LuNiAs [Cmcm]; PBE; total spin moment: 0.00 μB/formula unit
AlSi₃₁O₆₄ [C2, No. 5]; r2SCAN (remark: the magnetic order is undecided); total magnetic moment: 1.00 μB/formula unit
EuCuIn₄ [Cmcm, No. 63]; PBE+U; magnetic moment: 0.00 μB per formula unit
CoNi₂Zr₄P₈ [P-4m2, No. 115]; PBE (remark: another spin order may be lower); magnetic moment: 1.04 μB per formula unit
V2MnGa2 [C2/m]; r2SCAN; net moment: 0.00 μB/formula unit
CoPt [P-3m1]; r2SCAN (remark: other calculations of this phase find no net moment); total magnetic moment per formula unit: 2.27 μB
EuZr₃O₄F₆ [Fm-3m, No. 225]; PBE+U (remark: another spin order may be lower); total magnetic moment: 7.0 μB per formula unit
KCu₂NbS₄ [Ama2, No. 40]; HSEsol; net magnetic moment per formula unit: 0.00 μB
CaZnMn₄Se₈ [F-43m, No. 216]; vdW-DF (remark: not the ground state); total magnetic moment: 15.99 μB per formula unit
Mn₂Ga₂S₅ [P-3m1, No. 164]; r²SCAN+rVV10; total magnetic moment: 0.00 μB/formula unit
BaBiCuF7 [P4/nmm]; r2SCAN; total magnetic moment per formula unit: 0.00 μB
BaGdCuSe₃ [Cmcm, No. 63]; r²SCAN+rVV10; net moment: 0.00 μB/formula unit
Mo₄SiSe₈ [F-43m, No. 216]; r²SCAN+rVV10; magnetic moment per formula unit: 0.00 μB
Ag₃CeBi₂ [P-3m1, No. 164]; HSE06 (remark: another spin order may be lower); magnetic moment: 1.00 μB per formula unit
Cs₆K₂BaTi₂O₉ [P-1, No. 2]; r2SCAN; total magnetic moment: 0.00 μB/formula unit
RhAgF₆ [R-3, No. 148]; WC; net moment: 1.90 μB/formula unit